Computed values

The tin-vacancy pair (SnZn–VZn) in wurtzite zinc(II) oxide was studied in HSE06, where its transition level ε(+2/+1) measured from the VBM equals 0.06 eV, its transition level ε(+2/+1) measured down from the CBM equals 2.47 eV, its transition level ε(+1/0) measured from the VBM equals 0.47 eV and its transition level ε(+1/0) measured down from the CBM equals 2.06 eV.
Nitrogen incorporated on the tellurium sublattice (NTe) in AuAlTe2 (space group #84) was studied in r2SCAN+rVV10 with HSE06 band edges, where its transition level ε(+1/0) measured from the VBM equals 0.52 eV, its transition level ε(+1/0) measured down from the CBM equals 1.90 eV, its transition level ε(0/-1) measured from the VBM equals 0.71 eV and its transition level ε(0/-1) measured down from the CBM equals 1.71 eV.
Within r2SCAN with HSE06 band edges, interstitial Cl in diamond cubic Si (space group Fd-3m) is found to have a transition level ε(+1/0) measured from the VBM of 1.12 eV and a transition level ε(+1/0) measured down from the CBM of 0.03 eV.
Within HSE06, chlorine incorporated on the carbon sublattice (ClC) in 4H-carborundum is found to have a transition level ε(+3/+2) measured from the VBM of 1.83 eV, a transition level ε(+3/+2) measured down from the CBM of 1.31 eV, a transition level ε(+2/+1) measured from the VBM of 2.19 eV, a transition level ε(+2/+1) measured down from the CBM of 0.95 eV, a transition level ε(+1/0) measured from the VBM of 2.52 eV and a transition level ε(+1/0) measured down from the CBM of 0.62 eV.
An oxygen self-interstitial (O_i) in molybdic oxide (space group #33) was studied in r2SCAN with HSE06 band edges (remark: further charges may be stable), where its transition level ε(+1/0) measured from the VBM equals 1.82 eV and its transition level ε(+1/0) measured down from the CBM equals 1.26 eV.
Within HSE06, a gallium self-interstitial (Ga_i) in AGS (space group #33) (remark: further charges may be stable) is found to have a transition level ε(+1/0) measured from the VBM of 2.35 eV and a transition level ε(+1/0) measured down from the CBM of 0.03 eV.
The manganese-phosphorus pair (MnGa–PN) in hexagonal gallium(III) nitride was studied in r2SCAN, where its transition level ε(+2/+1) measured from the VBM equals 0.37 eV, its transition level ε(+1/0) measured from the VBM equals 0.99 eV and its transition level ε(0/-1) measured from the VBM equals 2.07 eV.
Within HSE06, the beryllium-calcium pair (BeAl–CaAl) in w-aluminium nitride is found to have a transition level ε(0/-1) measured from the VBM of 1.09 eV, a transition level ε(0/-1) measured down from the CBM of 4.51 eV, a transition level ε(-1/-2) measured from the VBM of 2.10 eV and a transition level ε(-1/-2) measured down from the CBM of 3.50 eV.